According to DFT-r2SCAN, La3Cu4Zn4 (Immm) has a plasma frequency of 3.46 eV, an rms electron group velocity at EF of 3.75 ×10⁵ m/s, a bulk resistivity × electron mean free path of 16.6 ×10⁻¹⁶ Ω m², a ħω_p,min of 3.02 eV, a maximum plasma energy ħω_p of 4.01 eV and a ρ × λ (best axis) of 13.0 ×10⁻¹⁶ Ω m².
At the r2SCAN+rVV10 level, triclinic C₁₃H₁₁ClN₂O₂ (P1̄) shows an average QTAIM atomic volume of C of 9.6 Å3, an average QTAIM atomic volume of H of 5.4 Å3, an average QTAIM atomic volume of O of 16.9 Å3, an average QTAIM atomic volume of N of 13.7 Å3 and an average QTAIM atomic volume of Cl of 28.3 Å3.
According to DFT-HSE06, rhombohedral Ba₃SiS₄O (R3m) (lattice fixed to that of Ba₃GeS₄O) has a lowest zone-center optical phonon frequency (negative if imaginary) of 40.43 cm⁻¹.
At the DFT-HSE06 level, interstitial Mg in a-La₂O₃ (mean of the individual site values) (remark: this method failed its lab check; a learned potential made the glass) shows an ε(+2/+1) − Ev of 4.00 eV, an Ec − ε(+2/+1) of 0.75 eV, an ε(+1/0) − Ev of 4.27 eV, a donor ionization energy (+1/0) of 0.47 eV, an ε(+2/0) − Ev of 4.13 eV and an Ec − ε(+2/0) of 0.61 eV.
According to GAM, monoclinic LiSeAsS (Cm) has a V/N of 23 Å^3/atom.
According to r2SCAN with spin–orbit coupling, conduction electrons in triclinic strontium aluminum oxide (Sr₃Al₄O₉) (P1̄) has a thermopower at 600 K for a doping level of 1e+18 cm⁻³ of -478 uV/K, a thermopower at 600 K for a doping level of 1e+19 cm⁻³ of -283 uV/K and a thermopower at 600 K for a doping level of 1e+20 cm⁻³ of -113 uV/K.
According to r2SCAN+rVV10, amorphous zirconium hafnium silicon lanthanum oxide (Zr₀.₄₂Hf₀.₂₆Si₀.₁₉La₀.₁₃O₁.₉₃₅) (remark: a learned potential made the glass) has a gravimetric density of 5.957 g/cm³, a Young's modulus E of 106.021 GPa, a mean cation coordination number of 5.956, a mean bond distance of 2.122 angstrom and a formation energy of -3.550 eV per atom.
According to DFT-HSE06, a (101̄1)-oriented β-Ca₃N₂ surface (terminated by Ca over N, Ca and N, from the bulk band edges) has a valence band maximum below the vacuum level of 3.4 eV.